{"compound": "C2H3AuClN", "space_group": "P21/m", "method": "DFT (r2SCAN)", "remark": "doubtful: it includes the strain energy of another functional's geometry", "formation enthalpy [eV/atom]": -0.11}
{"compound": "Ba2AgO3", "space_group": "Immm", "method": "DFT (r2SCAN)", "formation enthalpy [eV/atom]": -2.05}
{"compound": "CaTeF6", "space_group": "Fm-3m", "method": "DFT (r2SCAN)", "formation enthalpy [eV/atom]": -2.88}
{"compound": "Mo3S3Br", "space_group": "R-3", "method": "DFT (r2SCAN)", "formation enthalpy [eV/atom]": -0.81}
{"compound": "delta-MoN", "space_group": "P63mc", "experiment": "MoN (phase not stated): formation enthalpy = -70 kJ/mol", "method": "HSEsol", "formation enthalpy [eV/atom]": -0.55}
{"compound": "TlSrNbS4", "space_group": "P21/m", "method": "r2SCAN+rVV10", "formation enthalpy [eV/atom]": -1.34}
{"compound": "C4H13Cl2N5O2", "space_group": "C2/c", "method": "r2SCAN+rVV10", "formation enthalpy [eV/atom]": -0.54}
{"compound": "Cs6AuH4", "space_group": "Cmcm", "method": "r2SCAN+rVV10", "formation enthalpy [eV/atom]": -0.24}
{"compound": "PbSnTe2", "space_group": "P-1", "system": "P-1 order", "method": "hybrid DFT (HSE06)", "remark": "doubtful: it includes the strain energy of another functional's geometry", "formation enthalpy [eV/atom]": -0.33}
{"compound": "CaSnZnSb2", "space_group": "Cmc21", "method": "DFT (PBEsol)", "formation enthalpy [eV/atom]": -0.36}
{"compound": "ZrTa5C5", "space_group": "Cm", "method": "DFT (r2SCAN)", "formation enthalpy [eV/atom]": -0.79}
{"compound": "LaLuSc2O6", "space_group": "Pmc21", "method": "DFT (r2SCAN)", "formation enthalpy [eV/atom]": -3.81}
{"compound": "Hf2N2Se", "space_group": "Immm", "method": "r2SCAN+D3(BJ)", "formation enthalpy [eV/atom]": -1.88}
{"compound": "BaC4O4", "space_group": "I4/mcm", "method": "DFT (r2SCAN)", "formation enthalpy [eV/atom]": -1.27}
{"compound": "KNaTlPO4", "space_group": "I-4", "method": "WC", "formation enthalpy [eV/atom]": -1.99}
{"compound": "In2Ga4AsN3Sb2", "space_group": "P1", "method": "optB86b-vdW", "remark": "doubtful: it includes the strain energy of another functional's geometry", "formation enthalpy [eV/atom]": -0.04}